Simulation summary

monoclinic Li5SnAs3 (#15); r2SCAN meta-GGA; perceptual lightness L*: 59; CIELAB a* (+ red, − green): 0.00; CIE 1976 b* coordinate: 2; C* value in CIELAB color space: 2
cubic ScN (100) on rhombohedral CuInO2 (01-12); r²SCAN+rVV10; interface separation energy: 1.92 J/m2; shortest interatomic distance across the interface: 2.10 angstrom; interface dipole barrier: -1.01 eV
monoclinic KLiYCl5 (#15); r²SCAN+rVV10 shifted to the HSE06 gap; direct optical absorption onset E_onset at 1 μm⁻¹: 6.47 eV; calculated optical absorption onset relative to E_g: 0.20 eV; direct optical absorption onset E_onset at 10 μm⁻¹: 6.66 eV; absorption coefficient at 589 nm from direct transitions: 0.00 per μm; limiting efficiency of a 0.5-micrometre-thick solar cell based on the direct absorption spectrum: 0.0 %
PtGeS (Pca21); HSE06 hybrid DFT; calculated energy gap: 1.4 eV
orthorhombic Mo2Al (#63); SCAN+rVV10; density of electronic states g(E) within roughly 0.2 eV on either side of the Fermi level: 0.510 states/eV per atom
cubic RbHgF3 (100) on hexagonal CdSe (10-10); r²SCAN+rVV10; interface separation energy: 1.04 J/m2; shortest interatomic distance across the interface: 2.19 angstrom; interface dipole barrier: -1.60 eV
tetragonal TaMoN (#129); r²SCAN+rVV10, from the elastic constants; polycrystalline P-wave velocity V_P: 6.63 km s⁻¹; transverse elastic wave velocity v_t of the polycrystalline material: 3.77 km s⁻¹; elastic Debye temperature: 538 K
triclinic Zr7O11N2 (#1); HSE06 hybrid DFT; calculated energy gap: 4.5 eV
Hf2SnSSe5 (Cm); rVV10; lowest q = 0 optical phonon frequency ν_opt (minus sign if imaginary): 36.15 1/cm
Ni (001)/TaN-terminated ε-TaN-structured TaN (0001); r²SCAN+rVV10; work of interfacial separation per unit area: 3.11 J/m2; work of adhesion W_ad (at most 2γ_metal): 3.11 J/m2; angle of contact: 86 deg; interfacial spacing d: 1.87 angstrom
triclinic LiAl(PO4)(OH) (#2); r2SCAN meta-GGA; maximum polar-mode LO frequency ω_LO: 3574 1/cm
monoclinic Sn5Ge9 (#8); SG4; density of electronic states g(E) within roughly 0.4 eV on either side of the Fermi level: 0.085 states/eV per atom
monoclinic Fr2RaNb2O7 (#12); r2SCAN meta-GGA; hull distance: 13 meV atom⁻¹; calculated density: 7.55 g/cc; energy of formation including the spin-orbit interaction: -2.751 eV atom⁻¹
trigonal Ru7Rh2Ni (#156), -4.5% biaxial strain in the (0001) plane; r2SCAN meta-GGA; cell parameter a: 2.575 angstrom; lattice parameter c: 21.73 angstrom; calculated density: 12.94 g/cc; mean nearest-neighbour distance: 2.570 angstrom; shortest bond length from Rh to its first coordination sphere: 2.575 angstrom; longest Rh–X distance (X = first-shell neighbor): 2.699 angstrom
orthorhombic Ca3Pd4P4 (#47); r2SCAN meta-GGA; hyperbolic window width: 0.00 eV; interband ε_2 averaged over 800–2500 nm: 22
BaAu2SbAs (P21/m), (001) surface, ending in half a plane of Au over Sb; r²SCAN+rVV10; γ_surf: 0.8 J/m2